| Formula | Symmetry | Functional | Result |
|---|---|---|---|
| TaW2Ti4Cu2 | C2/m | r²SCAN | unit cell volume (Z = 2) 279.7 Å³ |
| Ca4GeTe5 | I4 | HSE | cell volume (Z = 2) 634.5 Å³; volume per atom 31.72 Å³ |
| HfZr2TiO8 | I-42m | GGA-PBE | conventional cell volume (24 atoms) 269.3 Å³; volume per atom 11.22 Å³ |
| gallium arsenide | R-3m | GFN1-xTB (tight binding) | unit-cell volume (hexagonal axes) 305.3 Å³; number of atoms in the cell 12 |
| Al2GaN2As | P3m1 | GGA-PBEsol | cell volume V (Z = 1) 82.22 Å³; volume per atom 13.70 Å³ |
| GeSiC | P3m1 | r²SCAN | cell volume V 84.07 Å³; number of formula units Z 2 |
| Rh3Cu | P4/mmm | rev-vdW-DF2 | unit cell volume (4 atoms) 53.33 Å³ |
| NiCu2 | Immm | r²SCAN | cell volume V (6 atoms) 66.18 Å³ |
| Zr4InO2S | P-6m2 | r²SCAN | unit cell volume (8 atoms) 127.7 Å³ |
| Y3Ga3In2N8 | P2/m | GGA-PBEsol | unit cell volume 199.5 Å³; number of formula units Z 1 |
| CoOs2F12 | P-1 | r2SCAN+U+rVV10 | volume of the conventional unit cell 190.5 Å³; number of atoms in the cell 15; volume per atom 12.70 Å³ |
| Pd3Ni2GeSi4 | Amm2 | GGA-PBEsol | conventional cell volume 282.8 Å³; number of formula units Z 2; volume per atom 14.14 Å³ |
| GeSSe | P3m1 | PBE+D3 | conventional cell volume (Z = 1) 64.81 Å³ |
| RuP2O6 | C2/c | r2SCAN+rVV10 | cell volume (Z = 8) 850.3 Å³; volume per atom 11.81 Å³ |
| TlCdAsS3 | Pmn21 | r2SCAN+rVV10 | unit cell volume 648.0 Å³; number of atoms in the cell 24 |
| ZrTiPb | I4/mmm | r²SCAN | unit-cell volume 262.6 Å³; number of formula units Z 4 |